crystal	space group	method	unit cell volume [Å³]	number of atoms in the cell	volume per atom [Å³]
C2H8ClN5O	No. 2	HSE06+D3	324.5	34	9.544